DFT results

We ran DFT (r2SCAN) on intermetallic Pt$_{2}$PdAl (Fmmm) and found that its calculated E$_{g}$^SOC is 0.00 eV.
When Hf$_{2}$Ni$_{2}$Ir$_{2}$ZnAl (P$\bar{4}$m2) is calculated with DFT (r2SCAN), the calculated E$_{g}$^SOC is 0.00 eV.
We ran DFT (r2SCAN) on ScAuSi (scandium gold silicide) (P$\bar{6}$m2) and found that its calculated E$_{g}$^SOC is 0.00 eV.
When ScHfZr$_{2}$N$_{4}$ (scandium hafnium zirconium nitride) (P2/m) is calculated with DFT (r2SCAN), the calculated E$_{g}$^SOC is 0.00 eV.
We ran DFT (r2SCAN) on intermetallic KAgPb$_{2}$ (Cmcm) and found that its calculated E$_{g}$^SOC is 0.00 eV.
When Hf3VRh2 (P4/mmm) is calculated with DFT (r2SCAN), the calculated E$_{g}$^SOC is 0.00 eV.
We ran hybrid DFT (HSE06) on Ag$_{2}$InTe$_{3}$ (silver indium telluride) (Cc) and found that its calculated E$_{g}$^SOC is 0.00 eV.
We ran r2SCAN+rVV10 on TaTe$_{3}$ (tantalum telluride) (P2$_{1}$/m) and found that its calculated E$_{g}$^SOC is 0.00 eV.
We ran DFT (r2SCAN) on intermetallic Sr$_{2}$Rh$_{4}$InSn$_{3}$ (P$\bar{4}$m2) and found that its calculated E$_{g}$^SOC is 0.00 eV.
When intermetallic CaMgHgPb (F$\bar{4}$3m) is calculated with hybrid DFT (HSE06), the calculated E$_{g}$^SOC is 0.00 eV.
We ran hybrid DFT (HSE06) on Y$_{6}$Au$_{2}$Se$_{3}$S (C2/m) and found that its calculated E$_{g}$^SOC is 0.00 eV.
When Ca$_{2}$PtAs$_{2}$ (calcium platinum arsenide) (C2/m) is calculated with hybrid DFT (HSE06), the calculated E$_{g}$^SOC is 0.00 eV.